## SrMg2Sb2(0001) (P-3m1) covered by Ba4Sb2O(101) (I4/mmm)
r²SCAN+rVV10 with HSE06 band edges results
VBO (film relative to the substrate): 0.18 eV
CBO (film relative to the substrate): -0.15 eV

## MgGa2SeS2Te (P1)
HSE06+BSE results
n(589 nm) with excitonic effects: 2.838

## NiSi (Fm-3m)
DFT-LDA results
remark: doubtful: it includes the strain energy of another functional's geometry
E_f: 0.0 eV per atom
measured: NiSi (Pnma): formation enthalpy = -20.6 kcal/mol, or -0.447 eV/atom (298 K)

## a-N40O20Si40, Ge_{Si}, site-averaged
hybrid DFT (HSE06) results
remark: this method failed its lab check in oxides; a learned potential made the glass; the carrier often lies away from the defect
E(0/+) - E_VBM: 0.45 eV
donor ionization energy (0/+): 4.24 eV

## tetragonal La5Sc4Ge4 (I4/m)
DFT (r2SCAN) results
atomic volume: 27 Å³/atom

## orthorhombic FeIrZn (Imm2)
DFT (r2SCAN) results
optical dielectric constant (real part, 633 nm): 0.49
imaginary part of the relative permittivity at 633 nm: 23

## MgHg4Te5 (I-4m2)
r²SCAN+SOC results
remark: The undoped crystal's own electrons and holes change the coefficient by 10 μV/K or more up to 10¹⁹ per cm³ at 300 K, up to 10¹⁹ at 600 K and up to 10²⁰ at 900 K, and the second set's often at heavier doping and lower temperature too. Those values, of which some even have their sign reversed, hang on the gap, and on giving electrons and holes the same relaxation time. r2SCAN can close a real gap. HSE06 gives these bands a gap of 0.22 eV
ratio of electrical conductivity to relaxation time at 300 K without doping: 0.42 ×10¹⁸ per Ω m s
ratio of electrical conductivity to relaxation time at 600 K without doping: 1.2 ×10¹⁸ per Ω m s
ratio of electrical conductivity to relaxation time at 900 K without doping: 2.1 ×10¹⁸ per Ω m s

## amorphous As22Ga18S60
r²SCAN+rVV10 results
remark: a learned potential made the glass; this method failed its lab check; its conductivities tend to be low
thermal conductivity (Allen-Feldman, 600 K): 0.239 W/m·K